{"formula": "ordered Ga0.75Al0.25N(11-20) slab", "sg": "No. 156", "case": "6.4 Å film", "xc": "DFT (PBE)", "surface energy [J/m²]": 1.7}
{"formula": "alpha-V2O5(010) slab", "case": "17.4 Å film", "xc": "PET-MAD-S 1.6 (machine-learned potential)", "surface energy [J/m²]": 0.7}
{"formula": "Pt2ZrIn(331) slab", "sg": "No. 225", "xc": "DFT (r2SCAN)", "surface energy [J/m²]": 1.3}
{"formula": "Ba2CuO2I(10-17) slab", "sg": "No. 166", "xc": "r2SCAN+rVV10", "surface energy [J/m²]": 0.5}
{"formula": "Pb6S5Se(10-10) slab", "sg": "No. 164", "case": "7.4 Å film", "xc": "LAK", "remark": "doubtful: it includes the strain energy of another functional's geometry", "surface energy [J/m²]": 0.4}
{"formula": "K2Hf3Se6(001) slab", "sg": "No. 12", "xc": "DFT (PBE)", "surface energy [J/m²]": 0.3}
{"formula": "CdHgSTe", "sg": "P3m1", "case": "(11-20) surface, 8.7 Å film", "xc": "PW91", "remark": "doubtful: it includes the strain energy of another functional's geometry", "surface energy [J/m²]": 0.1}
{"formula": "Sc2In", "sg": "P63/mmc", "case": "(11-20) surface, 7.6 Å film", "xc": "DFT (PBEsol)", "remark": "doubtful: it includes the strain energy of another functional's geometry", "surface energy [J/m²]": 1.3}
{"formula": "anti-CdCl2-type Cs2O(0001) slab", "xc": "r2SCAN+rVV10", "surface energy [J/m²]": 0.1}
{"formula": "YRhSb", "sg": "F-43m", "case": "(100) surface", "xc": "DFT (r2SCAN)", "surface energy [J/m²]": 1.1}
{"formula": "Al", "sg": "Fm-3m", "case": "(311) surface", "expt.": "Al (fcc, Fm-3m): mean surface energy 1.14 J/m²", "xc": "DFT (PBE)", "surface energy [J/m²]": 1.0}
{"formula": "Ti2GaN", "sg": "P63/mmc", "case": "(10-13) surface", "xc": "DFT (r2SCAN)", "surface energy [J/m²]": 2.1}
{"formula": "MnZnTe2(001) slab", "sg": "No. 58", "case": "4.2 Å film", "xc": "DFT-LDA", "surface energy [J/m²]": 0.3}
{"formula": "Nb", "sg": "Im-3m", "case": "(310) surface", "expt.": "Nb (Im-3m): mean surface energy 2.1 J/m² (high temperature, printed temperature unit doubtful)", "xc": "DFT (r2SCAN)", "surface energy [J/m²]": 2.4}
{"formula": "ScPS", "sg": "Cmce", "case": "(001) surface", "xc": "DFT (r2SCAN)", "surface energy [J/m²]": 0.4}
{"formula": "LaCoSi2(001) slab", "sg": "No. 63", "xc": "DFT (r2SCAN)", "surface energy [J/m²]": 1.3}
{"formula": "Sb2BiBrI2", "sg": "P21", "case": "(100) surface, 8.7 Å film", "xc": "PBE+D4", "remark": "doubtful: it includes the strain energy of another functional's geometry", "surface energy [J/m²]": 0.2}
{"formula": "PtSi51(01-1) slab", "sg": "No. 1", "xc": "DFT (r2SCAN)", "surface energy [J/m²]": 1.6}
{"formula": "CoPtSi4(11-20) slab", "sg": "No. 166", "case": "3.9 Å film", "xc": "PET-OMat-S (machine-learned potential)", "surface energy [J/m²]": 1.3}
{"formula": "LaIrAl(001) slab", "sg": "No. 129", "xc": "DFT (r2SCAN)", "surface energy [J/m²]": 0.6}
{"formula": "NbGeB", "sg": "Cmcm", "case": "(010) surface", "xc": "r2SCAN+rVV10", "surface energy [J/m²]": 1.3}
{"formula": "WMo7N12", "sg": "Cm", "case": "(11-3) surface", "xc": "DFT (r2SCAN)", "surface energy [J/m²]": 2.5}
{"formula": "BaNi2Si2(103) slab", "sg": "No. 139", "case": "no spin", "xc": "r2SCAN+rVV10", "surface energy [J/m²]": 1.0}
{"formula": "ordered Mg0.5Cd0.5Se(11-20) slab", "sg": "No. 160", "case": "6.5 Å film", "xc": "DFT (PBE)", "surface energy [J/m²]": 0.4}
{"formula": "CaF2-type NiSi2(111) slab", "case": "9.4 Å film", "xc": "LDA (VWN)", "remark": "doubtful: it includes the strain energy of another functional's geometry", "surface energy [J/m²]": 1.3}
{"formula": "InGaPSb", "sg": "P3m1", "case": "(11-20) surface, 4.3 Å film", "xc": "DFT (PBE)", "surface energy [J/m²]": 0.2}
{"formula": "Co(001) slab", "sg": "No. 227", "case": "4.3 Å film", "expt.": "Co (Fm-3m): mean surface energy 2.282 J/m² (high temperature, near melting point)", "xc": "SevenNet-0 (machine-learned potential)", "surface energy [J/m²]": 2.4}
{"formula": "VNbN2(11-20) slab", "sg": "No. 156", "case": "4.7 Å film", "xc": "PET-OMat-S (machine-learned potential)", "surface energy [J/m²]": 1.2}
{"formula": "CuO(101) slab", "sg": "No. 131", "case": "5.1 Å film", "xc": "SevenNet-l3i5 (machine-learned potential)", "surface energy [J/m²]": 0.5}
{"formula": "TaNb2C3", "sg": "P-3m1", "case": "(10-10) surface, 5.4 Å film", "xc": "PET-OMAD-S (machine-learned potential)", "surface energy [J/m²]": 3.5}
{"formula": "MoBe(111) slab", "sg": "No. 63", "xc": "DFT (r2SCAN)", "surface energy [J/m²]": 3.3}
{"formula": "R-Nb2O5(100) slab", "sg": "No. 12", "case": "12.9 Å film", "xc": "DFT (PBEsol)", "surface energy [J/m²]": 0.8}